KV2O4(IO3)3 (#46), at the r2SCAN geometry; HSE06 hybrid DFT; calculated band gap: 2.82 eV